First-principles data

PBE gives Cs5AuTe2 (cesium gold telluride) [Cmcm] a volume of the unit cell of 2490 Å³ and a number of atoms in the cell of 32. r²SCAN predicts that intermetallic TiW2Mn [F-43m] has a unit-cell volume (16 atoms) of 239.2 Å³.